First-principles data

Calculations on Sr2HfNbO6 [No. 123] with SevenNet-0 (machine-learned potential) yield a unit-cell volume of 139.4 Å³ and a number of formula units Z of 1. With WC, we obtain for hcp vanadium [No. 194] a volume of the unit cell (2 atoms) of 26.90 Å³. Calculations on GeIrSe [No. 61] with r²SCAN+rVV10 yield a unit-cell volume of 424.8 Å³ and a number of formula units Z of 8. Calculations on AuCu [No. 187] with GGA-PBE yield a unit cell volume of 30.68 Å³ and a number of formula units Z of 1. With MACE-MPA-0 (machine-learned potential), we obtain for Ni3CuSi2 [P6/mmm] a volume of the unit cell of 78.93 Å³ and a number of formula units Z of 1. Calculations on ErFe6Al6 [No. 71] with r²SCAN yield a unit cell volume of 364.3 Å³ and a number of formula units Z of 2. Calculations on Cu3Au-type VPt3 with HISS yield a conventional cell volume (4 atoms) of 59.28 Å³ and a volume per atom of 14.82 Å³. With PET-OMat-S (machine-learned potential), we obtain for HfIn [Pnma] a volume of the conventional unit cell of 182.5 Å³ and a number of formula units Z of 4. Calculations on CdMoF6 [R-3] with BEEF-vdW yield a unit-cell volume (hexagonal axes) of 380.8 Å³ and a number of atoms in the cell of 24. Calculations on LiGdIn [No. 194] with r²SCAN yield a unit cell volume (Z = 2) of 146.2 Å³ and a volume per atom of 24.37 Å³. Calculations on BeS [P63/mmc] with MACE-MPA-0+D3(BJ) (machine-learned potential) yield a unit-cell volume (Z = 2) of 47.82 Å³. Calculations on lanthanum indate [No. 194] with LDA yield a volume of the unit cell of 152.9 Å³ and a number of atoms in the cell of 10. With GGA-PBEsol, we obtain for LiFeHf2O6 [No. 146] a unit cell volume (hexagonal axes) of 338.0 Å³ and a number of formula units Z of 3. With r²SCAN+rVV10+SOC, we obtain for zirconium dodecaboride [No. 225] a volume of the unit cell (Z = 4) of 402.9 Å³ and a volume per atom of 7.749 Å³. With GGA-PBEsol, we obtain for LaPt2Sn2 [No. 139] a cell volume V of 223.5 Å³ and a number of formula units Z of 2. With r²SCAN, we obtain for Sc3AlN4 [I4/mmm] a unit cell volume of 172.4 Å³ and a number of formula units Z of 2. With PET-OMat-S (machine-learned potential), we obtain for Mg2PbSiP4 [I-4] a cell volume V (Z = 2) of 384.6 Å³. With GGA-PBEsol, we obtain for Cd3Pb4S3Se4 [No. 160] a unit cell volume (hexagonal axes) of 1028 Å³ and a number of atoms in the cell of 42. Calculations on GaBNAs [No. 25] with LDA yield a volume of the conventional unit cell of 52.97 Å³, a number of formula units Z of 1 and a volume per atom of 13.24 Å³. Calculations on ScSe2 [No. 12] with r²SCAN yield a unit cell volume (12 atoms) of 293.4 Å³ and a volume per atom of 24.45 Å³. With r²SCAN, we obtain for Zr4CuO2 [Cmcm] a unit cell volume (Z = 4) of 424.5 Å³. With GFN1-xTB (tight binding), we obtain for ordered Sn0.2Si0.8 [No. 166] a conventional cell volume (hexagonal axes, 30 atoms) of 710.8 Å³. Calculations on NiAu2 [No. 65] with PET-OMat-S (machine-learned potential) yield a unit cell volume (12 atoms) of 186.8 Å³. Calculations on LaAuSnS3 [Cmcm] with GGA-PBEsol yield a unit cell volume (24 atoms) of 605.2 Å³. With GGA-PBEsol, we obtain for In2GaN3 [No. 156] a volume of the unit cell (6 atoms) of 86.33 Å³. With r²SCAN+U+rVV10, we obtain for MnNbF6 [No. 225] a unit cell volume of 543.0 Å³ and a number of formula units Z of 4. Calculations on Sr3Ge2Sb4 [No. 7] with r²SCANh yield a unit-cell volume of 597.6 Å³ and a number of atoms in the cell of 18. With GGA-PBEsol, we obtain for RbNaMg2As2 [P4mm] a unit-cell volume (6 atoms) of 158.1 Å³. Calculations on AuCu3-type LaPb3 with BEEF-vdW yield a cell volume (4 atoms) of 126.8 Å³ and a volume per atom of 31.70 Å³. Calculations on ordered In0.25Al0.75P0.25Sb0.75 [No. 160] with LDA yield a cell volume V (hexagonal axes, 24 atoms) of 658.2 Å³ and a volume per atom of 27.43 Å³. With GGA-PBEsol, we obtain for Hf2ZrNbO8 [No. 160] a volume of the unit cell (hexagonal axes, Z = 3) of 378.4 Å³ and a volume per atom of 10.51 Å³. Calculations on KTaSe3 [P21] with r²SCAN yield a unit-cell volume of 284.9 Å³, a number of formula units Z of 2 and a volume per atom of 28.49 Å³.